[v2-sregTM] WNbSiGe in Pmm2: D(E) averaged from about 0.2 eV below to about 0.2 eV above EF = 0.549 states/eV per atom
[DFT-LDA] ZrTiMoPd in F-43m: D(E) averaged from about 0.2 eV below to about 0.2 eV above EF = 0.504 states/eV per atom, Fermi-surface average of vF = 3.846 10⁵ m/s
[HSE] FeGaSn in F-43m (remark: not the ground state; doubtful): D(E) averaged from about 0.2 eV below to about 0.2 eV above EF = 0.736 states/eV per atom, Fermi-surface average of vF = 5.520 10⁵ m/s
[WC] CsIrF6 in R-3m, +1.5% uniaxial strain along [0001] (remark: doubtful: the average over energy may be far from the value at the Fermi level itself, and can even change the other way): D(E) averaged from about 0.2 eV below to about 0.2 eV above EF = 0.975 states/eV per atom
[GGA-PBEsol] Sr4ZnIn in P4/mmm, +2.4% uniaxial strain along [001], other dimensions held: D(E) averaged from about 0.2 eV below to about 0.2 eV above EF = 0.796 states/eV per atom, E_strain = 2.188 meV atom⁻¹, stress along the uniaxial loading direction (positive for tension) = 0.696 GPa
[BLYP] LaY4As5 in C2/m: D(E) averaged from about 0.2 eV below to about 0.2 eV above EF = 0.095 states/eV per atom
[GGA-PBEsol] zinc monoselenide in Fm-3m, at 4 GPa: D(E) averaged from about 0.2 eV below to about 0.2 eV above EF = 0.333 states/eV per atom, Fermi-surface average of vF = 5.110 10⁵ m/s
[WC] RhAl3 in P63/mmc, (0001) surface, 15.5 Å film: D(E) averaged from about 0.2 eV below to about 0.2 eV above EF = 0.480 states/eV per atom
[r²SCAN] Hf2ZnSi in P2_1/m: D(E) averaged from about 0.2 eV below to about 0.2 eV above EF = 0.493 states/eV per atom
[DFT-LDA] Cu2PSe4 in I-42m, (101) surface, 9.7 Å film: D(E) averaged from about 0.2 eV below to about 0.2 eV above EF = 0.796 states/eV per atom
[GGA-PBEsol] Ta2Mn2Ir3Rh in Fmmm (remark: doubtful: it relaxed to a cell whose proportions differ from the given one's by over 8%): D(E) averaged from about 0.2 eV below to about 0.2 eV above EF = 0.732 states/eV per atom, spin polarization P close to the Fermi level = -37.08 %, largest atomic spin magnetic moment = 2.140 μB
[r²SCAN] MnGeSe4 in P2/m, sheet, 1 layer: D(E) averaged from about 0.2 eV below to about 0.2 eV above EF = 0.174 states/eV per atom, spin polarization P close to the Fermi level = 0.56 %, largest atomic spin magnetic moment = 3.204 μB
[MS2] CrNb in Pm-3m: D(E) averaged from about 0.2 eV below to about 0.2 eV above EF = 0.857 states/eV per atom, Fermi-surface average of vF = 5.454 10⁵ m/s
[DFT-LDA] HfTiAuCu in P4mm, (110) surface, 9.3 Å film: D(E) averaged from about 0.2 eV below to about 0.2 eV above EF = 0.752 states/eV per atom
[DFT-LDA] BaHgAsH in P4/nmm: D(E) averaged from about 0.2 eV below to about 0.2 eV above EF = 0.123 states/eV per atom
[r²SCAN] Mo5Pt4Mn in P4/mmm (remark: doubtful): D(E) averaged from about 0.2 eV below to about 0.2 eV above EF = 0.819 states/eV per atom
[WC] Cu3Cd in Pm-3m: D(E) averaged from about 0.2 eV below to about 0.2 eV above EF = 0.291 states/eV per atom
[HSE] L21 MnPd2In, +3% biaxial strain in the (001) plane: D(E) averaged from about 0.2 eV below to about 0.2 eV above EF = 0.322 states/eV per atom, spin polarization P close to the Fermi level = -11.14 %, largest atomic spin magnetic moment = 4.478 μB; vs experiment: unstrained MnPd2In (cubic, Fm-3m): ordered moment = 4.3 μB (for Mn, 4.2 K)
[vdW-DF3-opt2] TiNb2Mo3 in Amm2: D(E) averaged from about 0.2 eV below to about 0.2 eV above EF = 0.993 states/eV per atom
[WC] WCoSi in F-43m: D(E) averaged from about 0.2 eV below to about 0.2 eV above EF = 1.389 states/eV per atom, Fermi-surface average of vF = 2.254 10⁵ m/s
[HSE] TaPt2Al5 in I4/mmm, on the lattice of TaNi2Al5: D(E) averaged from about 0.2 eV below to about 0.2 eV above EF = 0.306 states/eV per atom
[r²SCAN] PtPdSi in Amm2, +1.5% uniaxial strain along [100]: D(E) averaged from about 0.2 eV below to about 0.2 eV above EF = 0.210 states/eV per atom, E_strain = 0.632 meV atom⁻¹, stress along the uniaxial loading direction (positive for tension) = 1.047 GPa
[r²SCAN] Hf3SiO in Cmcm, at 6 GPa: D(E) averaged from about 0.2 eV below to about 0.2 eV above EF = 0.262 states/eV per atom
[HSE] ScNb2Al4 in I4/mmm, on the lattice of ScW2Al4: D(E) averaged from about 0.2 eV below to about 0.2 eV above EF = 0.298 states/eV per atom